Computed values

ordered GaP₀.₂₅As₀.₅Sb₀.₂₅ (I4̄), -3% uniaxial strain along [110], other dimensions held by DFT (r2SCAN) -> calculated direct gap Eg,dir 0.784 eV
Rb3Pt2O4 (Cmcm) by DFT (r2SCAN) -> net magnetic moment μ 0.0 Bohr magnetons per atom
C₈H₂₃Cl₂N₃V (Cc) by r2SCAN+rVV10 -> electron density-of-states effective mass 9.1 m_0, Nc at room temperature 6.9e+20 cm⁻³, energy difference from the first conduction band to the next with the same spin 0.00 eV, energy offset to the CBM of the other spin channel 0.52 eV, mh* (DOS) 11 m_0, valence band effective density of states Nv at room temperature 9.8e+20 cm⁻³
K₃Ce₃MgSe₈ (R3̄m) by r2SCAN+rVV10 -> principal EFG component Vzz at the K site -1.39 ×10²¹ V/m², EFG asymmetry parameter η at the K site 0.43, K quadrupolar coupling constant CQ (absolute value) 2.03 MHz, frequency of the uppermost K NQR line 1.05 MHz, principal EFG component Vzz at the Mg site 0.09 ×10²¹ V/m², EFG asymmetry parameter η at the Mg site 0.00
AlSiSb (P3m1) by DFT (PBEsol) -> E_form 0.0 eV per atom
NbRhIn (P63/mmc) by DFT (r2SCAN) -> CIELAB lightness L* 82, CIELAB a* (+ red, − green) 1, CIELAB yellow-blue coordinate b* 0.00, colour coordinate C* (CIELAB) 1
ThV₂O₆(SeO₃) (Pbcm) by DFT (r2SCAN) -> E_hull 6 meV atom⁻¹, atomisation energy per atom 5.86 eV per atom, density 5.18 g/cm^3, formation energy E_f calculated with spin–orbit coupling (SOC) -2.527 eV per atom
CrPt₆Sn (P4/mmm) by DFT (r2SCAN) -> hyperbolic bandwidth 0.00 eV, mean ε2 over 800–2500 nm (interband only, no Drude term) 36